B3RhV [Cmcm, orthorhombic] was studied in r2SCAN, where its wavelength of the dip in R(λ) equals 510 nm and its reflectance at the dip equals 49 %. neptunium monocarbide [R-3m, rhombohedral] was studied in r2SCAN, where its wavelength of the dip in R(λ) equals 410 nm and its reflectance at the dip equals 32 %. Within r2SCAN, GaMgPd [Pnma, orthorhombic] is found to have a wavelength of the dip in R(λ) of 420 nm and a reflectance at the dip of 41 %. Au2MgSrZn [I-4m2, tetragonal] was studied in r2SCAN, where its wavelength of the dip in R(λ) equals 580 nm and its reflectance at the dip equals 63 %. Within r2SCAN, YCu3Al2 [P6/mmm] is found to have a wavelength of the dip in R(λ) of 510 nm and a reflectance at the dip of 36 %. Within r2SCAN, MgSr6Zn5 [Cmmm, orthorhombic] is found to have a wavelength of the dip in R(λ) of 690 nm and a reflectance at the dip of 57 %. As4BaCu6 [I4/mmm, tetragonal] was studied in r2SCAN, where its wavelength of the dip in R(λ) equals 520 nm and its reflectance at the dip equals 15 %. Mg3Pd2RuSn3 [P-62m, hexagonal] was studied in r2SCAN, where its wavelength of the dip in R(λ) equals 580 nm and its reflectance at the dip equals 44 %. Hg2InLi2 [P4/mbm, tetragonal] was studied in r2SCAN, where its wavelength of the dip in R(λ) equals 470 nm and its reflectance at the dip equals 70 %. CuIrTiZn [I-4m2, tetragonal] was studied in r2SCAN, where its wavelength of the dip in R(λ) equals 460 nm and its reflectance at the dip equals 51 %. MgP3Pd4Sr2 [P-4m2, tetragonal] was studied in r2SCAN, where its wavelength of the dip in R(λ) equals 440 nm and its reflectance at the dip equals 26 %. Within r2SCAN, Nb2VZn [P4/mmm, tetragonal] is found to have a wavelength of the dip in R(λ) of 460 nm and a reflectance at the dip of 55 %. Within r2SCAN, BaIn2MgZn [I-4m2, tetragonal] is found to have a wavelength of the dip in R(λ) of 390 nm and a reflectance at the dip of 52 %. Within r2SCAN, As4Ca2CuNi3 [P-4m2, tetragonal] is found to have a wavelength of the dip in R(λ) of 490 nm and a reflectance at the dip of 23 %. Within r2SCAN, Pd3SrZn2 [P6/mmm, hexagonal] is found to have a wavelength of the dip in R(λ) of 620 nm and a reflectance at the dip of 56 %. BiScTeY [R3m, rhombohedral] was studied in r2SCAN+rVV10, where its wavelength of the dip in R(λ) equals 530 nm and its reflectance at the dip equals 34 %. AuHfNTi2 [P4/mmm, tetragonal] was studied in r2SCAN, where its wavelength of the dip in R(λ) equals 550 nm and its reflectance at the dip equals 48 %. Within r2SCAN, Zr3Se4 [Cmmm] is found to have a wavelength of the dip in R(λ) of 490 nm and a reflectance at the dip of 18 %. Within r2SCAN, LaCu2Zn3 [P6/mmm] is found to have a wavelength of the dip in R(λ) of 550 nm and a reflectance at the dip of 52 %. Within r2SCAN, BiPt9Zr2 [P4/mmm, tetragonal] is found to have a wavelength of the dip in R(λ) of 530 nm and a reflectance at the dip of 55 %. Within r2SCAN, Y4GeSeS2 [P2/m] is found to have a wavelength of the dip in R(λ) of 700 nm and a reflectance at the dip of 24 %. Au4Ba2Ge3Mg [P-4m2, tetragonal] was studied in r2SCAN, where its wavelength of the dip in R(λ) equals 440 nm and its reflectance at the dip equals 47 %. PdSb5Ti10 [I422, tetragonal] was studied in r2SCAN, where its wavelength of the dip in R(λ) equals 530 nm and its reflectance at the dip equals 39 %. Within r2SCAN, LaPd2Sn2 [C2/m, monoclinic] is found to have a wavelength of the dip in R(λ) of 490 nm and a reflectance at the dip of 35 %.